Within r2SCAN+rVV10, Gd2Cl5 in P21/m is found to have a ΔH_f of -2.60 eV atom⁻¹.